Simulation summary

Calculations on Zr$_2$Au$_6$In (space group C2/m) with r2SCAN meta-GGA yield an E$_{hull}$ of 32 meV/atom, a cohesion energy of 4.30 eV per atom, an electronic DOS g(E$_F$) of 0.29 per eV per atom, an unenhanced Sommerfeld coefficient γ of 6.21 mJ/(mol K²), a mass density of 14.49 g cm⁻³ and a formation energy E$_f$ calculated with spin–orbit coupling (SOC) of -0.512 eV per atom.
Calculations on CoSc$_2$TiO$_6$ (space group R3) with r2SCAN+U yield an entropy of lattice vibrations at 50 K of 5 J/(mol K), an entropy of lattice vibrations at 100 K of 31 J/(mol K), an entropy of lattice vibrations at 200 K of 103 J/(mol K), an entropy of lattice vibrations at 298 K of 171 J/(mol K), an entropy of lattice vibrations at 600 K of 321 J/(mol K) and an entropy of lattice vibrations at 1000 K of 442 J/(mol K).
With r2SCAN meta-GGA, we obtain for Mg$_5$PdIn$_4$ (space group P4/mmm) an E$_{hull}$ of 11 meV/atom, a cohesion energy of 2.48 eV per atom, an electronic DOS g(E$_F$) of 0.38 per eV per atom, an unenhanced Sommerfeld coefficient γ of 9.0 mJ/(mol K²) and a mass density of 5.38 g cm⁻³.
With r2SCAN+rVV10, we obtain for amorphous Hf93Zr7 oxide (remark: a learned potential made the glass) a phonon entropy at 300 K of 2.43 k_B per atom and a zero point energy E$_{ZP}$ of 67.6 meV/atom.
Calculations on a-Hf–Al–Ta–O (17.3 at.% Hf, 9.8 at.% Al, 6.8 at.% Ta and 66.2 at.% O) with r2SCAN+rVV10 (remark: a learned potential made the glass) yield a phonon entropy at 300 K of 2.25 k_B per atom and a zero point energy E$_{ZP}$ of 74.5 meV/atom.
With r2SCAN meta-GGA, we obtain for Cu$_2$AgSn$_4$ (space group R$\bar{3}$m) an E$_{hull}$ of 68 meV/atom, a cohesion energy of 3.32 eV per atom, an electronic DOS g(E$_F$) of 0.36 per eV per atom, an unenhanced Sommerfeld coefficient γ of 5.95 mJ/(mol K²), a mass density of 7.89 g cm⁻³ and a formation energy E$_f$ calculated with spin–orbit coupling (SOC) of 0.070 eV per atom.
Calculations on orthorhombic Sr$_2$Si with r2SCAN meta-GGA yield an entropy of lattice vibrations at 50 K of 18.9 J/(mol K), an entropy of lattice vibrations at 100 K of 49.5 J/(mol K), an entropy of lattice vibrations at 200 K of 93.6 J/(mol K), an entropy of lattice vibrations at 298 K of 121.8 J/(mol K), an entropy of lattice vibrations at 600 K of 173.1 J/(mol K) and an entropy of lattice vibrations at 1000 K of 211.2 J/(mol K).
With r2SCAN meta-GGA, we obtain for Ti(PO$_4$)F (space group C2/c) an entropy of lattice vibrations at 50 K of 5.6 J/(mol K), an entropy of lattice vibrations at 100 K of 23.8 J/(mol K), an entropy of lattice vibrations at 200 K of 69.3 J/(mol K), an entropy of lattice vibrations at 298 K of 110.6 J/(mol K), an entropy of lattice vibrations at 600 K of 205.8 J/(mol K) and an entropy of lattice vibrations at 1000 K of 287.0 J/(mol K).
With PBEsol+DMFT, we obtain for palladinite (PdO) (+2% uniaxial strain along [001]) an electronic heat capacity coefficient of 1.502 mJ/(mol K²).
With r2SCAN meta-GGA, we obtain for TiV$_4$W (space group F$\bar{4}$3m) an E$_{hull}$ of 20 meV/atom, a cohesion energy of 5.24 eV per atom, an electronic DOS g(E$_F$) of 1.68 per eV per atom, an unenhanced Sommerfeld coefficient γ of 23.70 mJ/(mol K²), a mass density of 8.44 g cm⁻³ and a formation energy E$_f$ calculated with spin–orbit coupling (SOC) of -0.014 eV per atom.
With r2SCAN meta-GGA, we obtain for Mg2PtAu4 (space group I4/mmm) an E$_{hull}$ of 35 meV/atom, a cohesion energy of 3.73 eV per atom, an electronic DOS g(E$_F$) of 0.19 per eV per atom, an unenhanced Sommerfeld coefficient γ of 3.22 mJ/(mol K²), a mass density of 13.46 g cm⁻³ and a formation energy E$_f$ calculated with spin–orbit coupling (SOC) of -0.482 eV per atom.
With r2SCAN meta-GGA, we obtain for LaMnAlGe$_2$ (space group I$\bar{4}$m2) an E$_{hull}$ of 0.0 meV/atom, a cohesion energy of 4.32 eV per atom, an electronic DOS g(E$_F$) of 0.17 per eV per atom, an unenhanced Sommerfeld coefficient γ of 2.05 mJ/(mol K²) and a mass density of 6.13 g cm⁻³.
With PBEsol+DMFT, we obtain for Ca$_2$Co$_2$AgAuGe$_4$ (space group C222) (remark: not the ground state) an electronic heat capacity coefficient of 43.69 mJ/(mol K²).
With PBEsol+DMFT, we obtain for CrIr$_3$ (space group Pm$\bar{3}$m) an electronic heat capacity coefficient of 17.588 mJ/(mol K²).
With r2SCAN meta-GGA, we obtain for PrBi$_2$O$_4$I (space group P4/mmm) an entropy of lattice vibrations at 50 K of 33.6 J/(mol K), an entropy of lattice vibrations at 100 K of 88.0 J/(mol K), an entropy of lattice vibrations at 200 K of 175.2 J/(mol K), an entropy of lattice vibrations at 298 K of 240.8 J/(mol K), an entropy of lattice vibrations at 600 K of 369.6 J/(mol K) and an entropy of lattice vibrations at 1000 K of 469.6 J/(mol K).
Calculations on CuSc2O4 (space group P4/ncc) with PET-OMat, harmonic, on a structure that the potential relaxed and DFT didn't yield an upper edge divided by lower edge of the lowest-frequency gap in the phonon spectrum computed with a machine-learning force field (1 without a gap) of 1, a vibrational zero-point energy calculated with a machine learning force field of 62.3 meV/atom and a harmonic lattice entropy at 298 K from ML force field phonons of 130.9 J/(mol K).